compound	space group	method	remark	result
Sr5Ru2N7	P-1	HSE06 hybrid DFT	-	calculated E_gap 1.38 eV
PbSn6GeS8	Pm	r²SCAN+rVV10	-	ΔH_f -0.51 eV atom⁻¹
amorphous Ge50Te33Se17	-	r²SCAN+rVV10	a learned potential made the glass; this method failed its lab check; its conductivities tend to be low	κ_AF at 100 K 0.169 W/m-K; κ_AF at 150 K 0.179 W/m-K; κ_AF at 200 K 0.183 W/m-K; κ_AF at 250 K 0.185 W/m-K; κ_AF at 400 K 0.187 W/m-K; κ_AF at 500 K 0.187 W/m-K
Mg2Al	Cmcm	r2SCAN meta-GGA	-	plasma energy 7.86 eV; root mean square (RMS) electron velocity on the Fermi surface 10.9 ×10⁵ m/s; ρ_0λ product 9.25 ×10⁻¹⁶ Ω m²; ħω_p,min 7.53 eV; maximum plasma energy ħω_p 8.05 eV; ρλ product along the best axis 8.75 ×10⁻¹⁶ Ω m²
Sn2GeTe3	Pm	r²SCAN+rVV10 shifted to the HSE06 gap	-	calculated energy difference ΔE (absorption onset minus band gap) 0.27 eV; direct absorption onset at α = 10 μm⁻¹ 0.94 eV; coefficient of direct absorption for 589 nm light 120 per μm; ideal solar cell efficiency for a 0.5 μm thick absorber with direct absorption only 4.0 %
Cr2NiB2	P4/mbm	r2SCAN meta-GGA	-	average QTAIM atomic volume of Cr 8.7 Å^3; average QTAIM atomic volume of Ni 10.6 Å^3; average QTAIM atomic volume of B 8.4 Å^3
Hf3TaNi4	P4/mmm	MACE-MPA-0 (machine-learned potential)	-	bulk modulus B 140 GPa
Ni9CuSi2	P4/mmm	r2SCAN meta-GGA	-	shear modulus 100 GPa; Young's modulus (Y) 262 GPa; Poisson's coefficient ν 0.31; crystal density 8.52 g/cm^3; hydrostatic bulk modulus 226 GPa; universal anisotropy index A^U 0.90